DFT results

We ran DFT-r2SCAN on K3Li2Nb5O15 in P4/mbm and found that its unit cell volume is 638.1 Å³, its number of atoms in the cell is 50 and its volume per atom is 12.76 Å³.
We ran MACE-MPA-0 (machine-learned potential) on CaWO3 in R-3c and found that its unit cell volume (hexagonal axes) is 381.2 Å³ and its number of formula units Z is 6.
We ran DFT-PBE on Ta3CoGe in Pmc21 and found that its unit cell volume is 160.5 Å³ and its number of formula units Z is 2.
When rutile ZnF2 in P42/mnm is calculated with PET-OMAD-S (machine-learned potential), the unit cell volume (Z = 2) is 69.76 Å³ and the volume per atom is 11.63 Å³.
When Cu2InGaTe4 in I-4 is calculated with DFT-r2SCAN, the unit cell volume is 461.0 Å³, the number of formula units Z is 2 and the volume per atom is 28.81 Å³.
When trigonal Li3SbS4 (lithium tetrathioantimonate) in No. 152 is calculated with DFT-r2SCAN, the unit cell volume (24 atoms) is 521.8 Å³.
When Li2MgIr in F-43m is calculated with DFT-PBE, the unit cell volume is 239.2 Å³ and the number of atoms in the cell is 16.
When orthorhombic ordered GaSb0.5As0.5 in No. 65 is calculated with DFT-r2SCAN, the unit cell volume is 434.5 Å³, the number of atoms in the cell is 16 and the volume per atom is 27.16 Å³.
We ran r2SCAN0 on monoclinic ordered LiIn0.5Al0.5SeS in No. 5 and found that its unit cell volume is 358.2 Å³ and its number of atoms in the cell is 16.
When monoclinic CsKCd2OSe2 in No. 8 is calculated with DFT (LDA), the unit cell volume (14 atoms) is 359.0 Å³.
We ran r2SCAN+rVV10 on Be2SnGeP4 in I-4 and found that its unit cell volume is 296.5 Å³, its number of atoms in the cell is 16 and its volume per atom is 18.53 Å³.
We ran PET-OMat-S (machine-learned potential) on hexagonal AuAlS2 in No. 194 and found that its unit cell volume is 159.1 Å³ and its number of atoms in the cell is 8.
We ran DFT-r2SCAN on cubic Laves phase TaCr2 and found that its unit cell volume is 327.6 Å³, its number of atoms in the cell is 24 and its volume per atom is 13.65 Å³.
When orthorhombic Ni3Rh2 in No. 71 is calculated with DFT-r2SCAN, the unit cell volume is 120.9 Å³ and the number of atoms in the cell is 10.
We ran DFT-r2SCAN on rhombohedral Ba3MoO6 in No. 148 and found that its unit cell volume (hexagonal axes, 60 atoms) is 1104 Å³.
When InBr in Cmcm is calculated with HSE06+D3, the unit cell volume is 245.3 Å³ and the number of atoms in the cell is 8.
We ran r2SCAN+rVV10 on orthorhombic NaInSb2 in No. 29 and found that its unit cell volume is 505.8 Å³ and its number of formula units Z is 4.
When TiSn3C4 in P3m1 is calculated with DFT (LDA), the unit cell volume is 118.9 Å³ and the number of atoms in the cell is 8.
When tetragonal VBAsO in No. 129 is calculated with DFT-r2SCAN, the unit cell volume (Z = 2) is 110.7 Å³.
When LuV4Cu3O12 in Im-3 is calculated with DFT-PBEsol (remark: doubtful), the unit cell volume (Z = 2) is 377.8 Å³.
We ran DFT-HSE06 on tetragonal LaAgMgIn4 in No. 123 and found that its unit cell volume is 178.7 Å³, its number of formula units Z is 1 and its volume per atom is 25.53 Å³.
We ran DFT-r2SCAN on Ba3Mg3CdAu4 in Cm and found that its unit cell volume is 595.6 Å³ and its number of atoms in the cell is 22.
When AgCu2SbSe4 in I-42m is calculated with DFT-r2SCAN, the unit cell volume is 386.4 Å³, the number of atoms in the cell is 16 and the volume per atom is 24.15 Å³.
We ran DFT-r2SCAN on orthorhombic MgTi3O in No. 63 and found that its unit cell volume (Z = 4) is 296.8 Å³.
When cubic LuCu6O8Cl in No. 225 is calculated with DFT-r2SCAN, the unit cell volume is 763.5 Å³ and the number of formula units Z is 4.
We ran DFT-r2SCAN on cubic Ti2MoAu in No. 225 and found that its unit cell volume is 255.8 Å³ and its number of atoms in the cell is 16.
When monoclinic K4NaLiB2P4 in No. 8 is calculated with WC, the unit cell volume is 606.2 Å³ and the number of formula units Z is 2.
We ran DFT-PBEsol on Y2O3 in R3m and found that its unit cell volume (hexagonal axes, Z = 3) is 223.3 Å³ and its volume per atom is 14.88 Å³.
When K2PtCl6-type rubidium hexachlorotitanate(IV) is calculated with DFT-PBEsol, the unit cell volume is 961.2 Å³ and the number of atoms in the cell is 36.
We ran HSE06+D3 on monoclinic C8H6Se2 in No. 14 and found that its unit cell volume is 405.7 Å³, its number of atoms in the cell is 32 and its volume per atom is 12.68 Å³.
When monoclinic ordered Sn0.05Ge0.05Si0.9 in No. 8 is calculated with DFT-PBEsol, the unit cell volume (40 atoms) is 832.0 Å³ and the volume per atom is 20.80 Å³.
When NbIr in P4/mmm is calculated with vdW-DF3-opt2, the unit cell volume is 31.60 Å³ and the number of atoms in the cell is 2.